With r²SCAN+rVV10, we obtain for In3AsTe6 [P-1] a unit-cell volume of 668.2 Å³, a number of atoms in the cell of 20 and a volume per atom of 33.41 Å³.